First-principles data

HgZnS2 (R3m) by strained cells' levels (r2SCAN, without spin-orbit coupling) → electron DP constant 5.4 eV
Bi4Te5S (Cm), holes by HSE06 with spin–orbit coupling → peak thermoelectric power factor per relaxation time at 300 K 13 ×10¹⁰ W/(m K² s), peak thermoelectric power factor per relaxation time at 600 K 24 ×10¹⁰ W/(m K² s), peak thermoelectric power factor per relaxation time at 900 K 33 ×10¹⁰ W/(m K² s)
La3Co2Ga3 (Cmcm), (010) surface by DFT (r2SCAN) → work function φ 2.41 eV
C2H7N3Se2 (P-1) by rVV10 → enthalpy of formation 0.01 eV per atom